Computed values

Sn2Ag4La3 in C2/m, No. 12; r2SCAN; theoretical E_g: 0.0 eV
ZnV2N in P63/mmc, No. 194; BEEF-vdW; theoretical E_g: 0.0 eV